Simulation summary

r2SCAN+U gives NaGaUCl6 (P-31c) a formation enthalpy of -1.8 eV/atom.